First-principles data

| crystal | space group | method | result |
|---|---|---|---|
| LaIr$_{3}$ | R$\bar{3}$m | LAK | cell volume (hexagonal axes, 36 atoms) 692.4 Å³; volume per atom 19.23 Å³ |
| MgHg$_{2}$ZnSe$_{4}$ | R3m | HISS | unit cell volume (hexagonal axes) 637.6 Å³; number of atoms in the cell 24; volume per atom 26.57 Å³ |
| Ag$_{15}$Cd$_{8}$Ge$_{8}$BSe$_{32}$ | P1 | HSEsol | unit cell volume (Z = 1) 1608 Å³ |
| YScAlN3 | Imm2 | DFT (PBEsol) | unit cell volume (Z = 2) 137.1 Å³ |
| Mg$_{2}$CoH$_{5}$ | I4mm | r2SCAN meta-GGA | unit cell volume 128.0 Å³; number of formula units Z 2; volume per atom 8.000 Å³ |
| Ga2PAs | R-3m | GFN1-xTB (tight binding) | conventional cell volume (hexagonal axes, 12 atoms) 227.9 Å³ |
| Sc4IrCoNi2 | R-3m | DFT (PBEsol) | unit-cell volume (hexagonal axes, 24 atoms) 368.0 Å³ |
| LuInCl$_{6}$ | C2/c | vdW-DF-cx | volume of the conventional unit cell 849.0 Å³; number of atoms in the cell 32 |
| CaNi$_{2}$Fe(PO$_{4}$)$_{3}$ | Imma | r2SCAN+U | unit-cell volume (Z = 4) 872.5 Å³ |
| Sr2CdO3 | Imm2 | HSE06 hybrid DFT | unit-cell volume 189.3 Å³; number of formula units Z 2; volume per atom 15.78 Å³ |
| CsAgO | I4/mmm | r2SCAN meta-GGA | cell volume V (Z = 8) 653.5 Å³ |
| MgZrCo4 | F-43m | r2SCAN+rVV10 | unit-cell volume (Z = 4) 320.7 Å³; volume per atom 13.36 Å³ |
| HfZr$_{2}$Fe$_{7}$Co$_{2}$ | C2 | DFT (PBEsol) | unit-cell volume 308.3 Å³; number of atoms in the cell 24 |
| CdZnAl$_{3}$GaO$_{8}$ | R3m | DFT-LDA | volume of the unit cell (hexagonal axes) 420.0 Å³; number of formula units Z 3 |
| Ba$_{2}$GdInTe$_{5}$ | Cmc2$_{1}$ | BLYP | unit cell volume 1467 Å³; number of atoms in the cell 36 |
| TiCu4Ag | F-43m | DFT (PBE) | cell volume 327.4 Å³; number of formula units Z 4 |
| body-centered cubic Ag | - | rSCAN | unit cell volume (2 atoms) 34.82 Å³ |
| MgZnLa$_{2}$In$_{2}$ | Cmcm | r2SCAN meta-GGA | unit cell volume 667.1 Å³; number of formula units Z 4 |
| FeCo$_{3}$Ni | Cm | PET-OMat-S (machine-learned potential) | conventional cell volume 110.1 Å³; number of formula units Z 2 |
| RuCu$_{3}$Si$_{8}$P$_{12}$ | P1 | r2SCAN meta-GGA | conventional cell volume (24 atoms) 429.1 Å³ |
| kesterite Cu$_{2}$ZnSnSe$_{4}$ | - | HSE06 hybrid DFT | unit cell volume (16 atoms) 375.2 Å³ |
| YAlO$_{3}$ perovskite | - | PBEsol, at 300 K with vibrations, on the crystal relaxed again in that | volume of the conventional unit cell 205.0 Å³; number of atoms in the cell 20 |
| BaPa$_{2}$O$_{6}$ | P$\bar{3}$m1 | r2SCAN meta-GGA | unit cell volume (9 atoms) 133.6 Å³ |
| Sc2Mg7Ti2Ni3 | P4/mmm | DFT (PBE) | volume of the conventional unit cell (14 atoms) 270.6 Å³ |